Boltzmann equation in the hybrid HSE06, with Se's mass set to 127.6 gives stannite CuZn2GaSe4 (I-42m) (temperature: 300, grain: 20, mass of: Se, mass: 127.6) a direction-averaged κL (20 nm grains, 300 K, HSE06 phonon BTE, one element's mass modified) of 2.18 W/(m K).